With r²SCAN+SOC, we obtain for Ni$_3$Pt$_2$ [I4/mmm] a MAE of 0.22 meV per magnetic atom, a magnetic hardness parameter √(K/(μ₀M_s²)) of 2.64, a theoretical maximum energy product of 61 kJ/m³ and a spin part of the magnetisation of 0.55 T.